Nb2Ir6AlSi3 (I4mm, no. 107) by GAM → unit cell volume 333.3 Å³, number of formula units Z 2
WV2C3 (Amm2, no. 38) by GGA-PBEsol → unit cell volume (12 atoms) 113.7 Å³